Calculated properties

Compound; Symmetry; Case; Method; E_surf [J m⁻²]
(010) Ga4Ni2Ca3 surface; C2/m; slab thickness = 6.4 Å; GGA-PBEsol; 1.12
(21-31) GaNaSiO4 surface; R3; -; r²SCAN; 1.29